IrSnSe4 (C2/m), +1.6% biaxial strain in the (100) plane | r2SCAN+D3(BJ) | frequency of the lowest Γ-point optical mode (negative values denote imaginary frequencies): 65.78 cm-1
LaScNi₂Sn₂ (P3̄m1), 1 GPa | HISS | frequency of the lowest Γ-point optical mode (negative values denote imaginary frequencies): 96.20 cm-1
Ga₂NP (R3m), (0001) plane strained biaxially by -1.5% | r2SCAN meta-GGA | frequency of the lowest Γ-point optical mode (negative values denote imaginary frequencies): 70.25 cm-1
Li₂AgBiBr₆ (R3) | r2SCAN meta-GGA | frequency of the lowest Γ-point optical mode (negative values denote imaginary frequencies): 39.79 cm-1 | average ε∞: 4.408 | direction-averaged n(0): 2.099 | signed birefringence (nε − nω): -0.002
Y₂Fe₄Si₃Ge (Amm2) | PET-OMat-S (machine-learned potential) | frequency of the lowest Γ-point optical mode (negative values denote imaginary frequencies): 105.7 cm-1
Na2AsPS4 (P1) | DFT (PBEsol) | frequency of the lowest Γ-point optical mode (negative values denote imaginary frequencies): 57.00 cm-1 | average ε∞: 5.752 | direction-averaged n(0): 2.398
Mo₂RuNi (Cmmm) | DFT (PBEsol) | frequency of the lowest Γ-point optical mode (negative values denote imaginary frequencies): 82.41 cm-1 | λep: 0.441 | electron mean free path at 300 K: 6.766 nm
GaCl₂I (P1̄), 1 GPa | rVV10 | frequency of the lowest Γ-point optical mode (negative values denote imaginary frequencies): 37.72 cm-1
monoclinic fergusonite LuNbO₄, uniaxially strained by +2.4% along [100] | r2SCAN meta-GGA | frequency of the lowest Γ-point optical mode (negative values denote imaginary frequencies): 109.2 cm-1 | average ε∞: 4.591 | direction-averaged n(0): 2.143
CoRuNi₂Cu₈ (I4/mmm) | DFT (PBEsol) | frequency of the lowest Γ-point optical mode (negative values denote imaginary frequencies): 91.34 cm-1
ordered Sc₀.₈Ga₀.₂N (R3̄m) | HSE06 hybrid DFT | frequency of the lowest Γ-point optical mode (negative values denote imaginary frequencies): 100.7 cm-1
Sr₅MgO₆ (C2/m) | DFT (PBEsol) | frequency of the lowest Γ-point optical mode (negative values denote imaginary frequencies): -71.18 cm-1 | average ε∞: 3.883 | direction-averaged n(0): 1.970
ZrSnO4 (Cmmm), at 2 GPa | optB88-vdW | frequency of the lowest Γ-point optical mode (negative values denote imaginary frequencies): 105.8 cm-1
SiClF₃ (Cmc2₁), 4 GPa | MACE-MPA-0+D3(BJ) (machine-learned potential) | frequency of the lowest Γ-point optical mode (negative values denote imaginary frequencies): 25.12 cm-1
MoCu₂Au₂ (P3̄m1), lattice parameters set to MoPd₂Au₂ values | SevenNet-l3i5 (machine-learned potential) | frequency of the lowest Γ-point optical mode (negative values denote imaginary frequencies): 13.65 cm-1
stannite-type Cu₂HgGeS₄ | PET-OMAD-S (machine-learned potential) | frequency of the lowest Γ-point optical mode (negative values denote imaginary frequencies): 42.11 cm-1